| compound | symmetry | method | result |
|---|---|---|---|
| TiMo8 | I4/mmm, #139 | r2SCAN | elastic constant C11 450 GPa; elastic constant C12 152 GPa; elastic constant C13 151 GPa; elastic constant C33 460 GPa; elastic constant C44 94.8 GPa; elastic constant C66 92.3 GPa |
| SrCaPdPt | Amm2, #38 | r2SCAN | elastic constant C44 23.5 GPa; elastic constant C55 32.9 GPa; elastic constant C66 29.6 GPa |
| SrPd4Au2 | I4/mmm, #139 | r2SCAN | elastic constant C11 164 GPa; elastic constant C12 115 GPa; elastic constant C13 86.3 GPa; elastic constant C33 214 GPa; elastic constant C44 32.5 GPa; elastic constant C66 49.8 GPa |
| CaY3Cu4 | R-3m, #166 | r2SCAN | elastic constant C11 110 GPa; elastic constant C12 45.7 GPa; elastic constant C13 43.5 GPa; elastic constant C33 106 GPa; elastic constant C44 33.0 GPa; elastic constant C14 -0.3 GPa |
| V2Pd13 | P-1 | r2SCAN | elastic constant C11 289 GPa; elastic constant C12 130 GPa; elastic constant C13 130 GPa; elastic constant C22 262 GPa; elastic constant C23 152 GPa; elastic constant C33 268 GPa |
| Mg2NiGa3 | Cmcm, #63 | r2SCAN | elastic constant C44 45.7 GPa; elastic constant C55 22.1 GPa; elastic constant C66 36.8 GPa |
| alpha-Sr2V2O7 | - | r2SCAN | elastic constant C45 -1.3 GPa; elastic constant C46 -3.2 GPa; elastic constant C56 -3.1 GPa |
| Sc2NiGeSi | C2/m, #12 | r2SCAN | elastic constant C11 203 GPa; elastic constant C12 83.8 GPa; elastic constant C13 72.5 GPa; elastic constant C22 221 GPa; elastic constant C23 64.3 GPa; elastic constant C33 217 GPa |
| BaS4O13 | C2/c, #15 | r2SCAN | elastic constant C46 4.1 GPa |
| TiV2Ir | P42/mmc | r2SCAN | elastic constant C11 420 GPa; elastic constant C12 156 GPa; elastic constant C13 137 GPa; elastic constant C44 94.1 GPa; elastic constant C66 87.0 GPa |
| LaY5Sb6 | C2/m, #12 | r2SCAN+rVV10 | elastic constant C46 20.0 GPa |
| CoPt5Sb | P4/mmm, #123 | r2SCAN | elastic constant C11 276 GPa; elastic constant C12 169 GPa; elastic constant C13 164 GPa; elastic constant C33 282 GPa; elastic constant C44 79.1 GPa; elastic constant C66 117 GPa |
| CaTiIr2Ga | I-4m2, #119 | r2SCAN | elastic constant C11 162 GPa; elastic constant C12 107 GPa; elastic constant C13 123 GPa; elastic constant C33 225 GPa; elastic constant C44 31.3 GPa; elastic constant C66 56.7 GPa |
| Y3GeTe2 | Immm, #71 | r2SCAN+rVV10 | elastic constant C44 31.0 GPa; elastic constant C55 66.8 GPa; elastic constant C66 30.0 GPa |
| BaSr5S6 | C2/m, #12 | r2SCAN+rVV10 | elastic constant C44 42.8 GPa; elastic constant C55 43.0 GPa; elastic constant C66 34.0 GPa; elastic constant C15 -12.5 GPa; elastic constant C25 12.4 GPa; elastic constant C35 -0.1 GPa |
| Hf2TaC2 | C2/c, #15 | r2SCAN | elastic constant C46 28.5 GPa |
| ordered Ga0.125Al0.875N | Cm, #8 | r2SCAN | elastic constant C11 392 GPa; elastic constant C12 104 GPa; elastic constant C13 104 GPa; elastic constant C22 402 GPa; elastic constant C23 138 GPa; elastic constant C33 402 GPa |
| C4H12BKO12Sr | P1, #1 | r2SCAN+rVV10 | elastic constant C24 1.6 GPa; elastic constant C25 1.2 GPa; elastic constant C26 1.1 GPa; elastic constant C34 2.3 GPa; elastic constant C35 2.5 GPa; elastic constant C36 5.9 GPa |
| Ca2Sn2Bi3 | C2/m, #12 | r2SCAN+rVV10 | elastic constant C46 -1.7 GPa |
| Y3Ni6Ga2 | Im-3m, #229 | r2SCAN | elastic constant C11 168 GPa; elastic constant C12 83.4 GPa; elastic constant C44 70.1 GPa |
| Ca2Mg3Pt2In | Cm | r2SCAN | elastic constant C44 43.6 GPa; elastic constant C55 25.3 GPa; elastic constant C66 31.2 GPa; elastic constant C15 -1.2 GPa; elastic constant C25 2.2 GPa; elastic constant C35 2.2 GPa |
| Mo2O5 | Pmmn, #59 | r2SCAN+U+rVV10 | elastic constant C44 50.8 GPa; elastic constant C55 45.4 GPa; elastic constant C66 23.6 GPa |
| Ca3Ag2Zn9 | Immm, #71 | r2SCAN | elastic constant C11 121 GPa; elastic constant C12 49.3 GPa; elastic constant C13 36.6 GPa; elastic constant C22 90.8 GPa; elastic constant C23 45.1 GPa; elastic constant C33 113 GPa |
| Pb3Bi2S6 | C2/m, #12 | r2SCAN+rVV10 | elastic constant C11 74.0 GPa; elastic constant C12 40.3 GPa; elastic constant C13 39.5 GPa; elastic constant C22 95.3 GPa; elastic constant C23 28.8 GPa; elastic constant C33 73.6 GPa |